When C<sub>6</sub>H<sub>5</sub>BF<sub>2</sub>O<sub>2</sub> (space group #14) is calculated with r²SCAN+rVV10, the hole mass (along b) is 1.9 m_e and the hole mass (along a) is 4.8 m_e.